PBEsol run on TiCuAl [I4mm, #107] finished: lowest Γ-point phonon frequency excluding acoustic modes (imaginary reported as negative) = 186.1 cm-1, mean coefficient of linear thermal expansion at T = 300 K = 11.43 10⁻⁶/K, α⊥c(300 K) = 12.95 10⁻⁶/K, αc at 300 K = 8.387 10⁻⁶/K, Grüneisen constant γ at 300 K = 1.669, Cp(300 K) = 70.59 J/(mol K)
PBEsol run on HgZnSeTe [R3m, #160] finished: lowest Γ-point phonon frequency excluding acoustic modes (imaginary reported as negative) = 26.42 cm-1, mean coefficient of linear thermal expansion at T = 300 K = 5.972 10⁻⁶/K, Grüneisen constant γ at 300 K = 0.607, Cp(300 K) = 97.24 J/(mol K), entropy at 298.15 K = 184.08 J/(mol K)
PBEsol run on elpasolite Cs2AgInCl6 finished: lowest Γ-point phonon frequency excluding acoustic modes (imaginary reported as negative) = 35.78 cm-1, mean coefficient of linear thermal expansion at T = 300 K = 26.16 10⁻⁶/K, Grüneisen constant γ at 300 K = 1.780, Cp(300 K) = 251.9 J/(mol K), entropy at 298.15 K = 463.0 J/(mol K), optical birefringence (extraordinary minus ordinary) = 0.000
PET-OMAD-S (machine-learned potential) run on RuIr [P-3m1, #164] finished: lowest Γ-point phonon frequency excluding acoustic modes (imaginary reported as negative) = 105.1 cm-1, mean coefficient of linear thermal expansion at T = 300 K = 7.016 10⁻⁶/K, α⊥c(300 K) = 6.773 10⁻⁶/K, αc at 300 K = 7.501 10⁻⁶/K, Grüneisen constant γ at 300 K = 2.573, Cp(300 K) = 47.52 J/(mol K)
PBEsol run on ordered In0.75Al0.25Sb [P-43m, #215] finished: lowest Γ-point phonon frequency excluding acoustic modes (imaginary reported as negative) = 36.52 cm-1, mean coefficient of linear thermal expansion at T = 300 K = 4.905 10⁻⁶/K, Grüneisen constant γ at 300 K = 0.560, Cp(300 K) = 47.84 J/(mol K), entropy at 298.15 K = 83.18 J/(mol K)
PET-OMAD-S (machine-learned potential) run on rutile GeO2 [P42/mnm] finished: lowest Γ-point phonon frequency excluding acoustic modes (imaginary reported as negative) = 123.0 cm-1, mean coefficient of linear thermal expansion at T = 300 K = 5.364 10⁻⁶/K, α⊥c(300 K) = 6.915 10⁻⁶/K, αc at 300 K = 2.263 10⁻⁶/K, Grüneisen constant γ at 300 K = 1.161, Cp(300 K) = 52.50 J/(mol K); vs experimental value: linear thermal expansion coefficient 4.51 10⁻⁶/K (tetragonal, 300 K, directional average), linear thermal expansion coefficient 7.01 10⁻⁶/K (tetragonal, in the basal plane, 300 K), linear thermal expansion coefficient 1.61 10⁻⁶/K (tetragonal, along c, 300 K), Grüneisen parameter 1.166 (rutile, 293 K, thermal, from Hill average bulk modulus, ultrasonic pulse), heat capacity 50.166 J/(mol K) (tetragonal, 298 K)
PBEsol run on Heusler LuPd2In finished: lowest Γ-point phonon frequency excluding acoustic modes (imaginary reported as negative) = 92.70 cm-1, mean coefficient of linear thermal expansion at T = 300 K = 14.10 10⁻⁶/K, Grüneisen constant γ at 300 K = 2.383, Cp(300 K) = 101.76 J/(mol K), entropy at 298.15 K = 176.48 J/(mol K)
PET-OMAD-S (machine-learned potential) run on KYS2 [R-3m] finished: lowest Γ-point phonon frequency excluding acoustic modes (imaginary reported as negative) = 102.5 cm-1, mean coefficient of linear thermal expansion at T = 300 K = 16.39 10⁻⁶/K, α⊥c(300 K) = 15.12 10⁻⁶/K, αc at 300 K = 18.94 10⁻⁶/K, Grüneisen constant γ at 300 K = 1.397, Cp(300 K) = 95.48 J/(mol K)